Formula; Symmetry; Functional; Remark; Magnetic moment [μB/formula unit]
K2MoCl4Br2; I4/mmm; HISS; another spin order may be lower; 2.00
Al2B5; P6/m; DFT-r2SCAN; -; 0.00